formula	method	interfacial distance [angstrom]
TiN(001) on top of LiYF<sub>4</sub>(112)	r²SCAN+rVV10	1.96
Tl(0001) on top of YAlO<sub>3</sub>(001)	r²SCAN+rVV10	2.46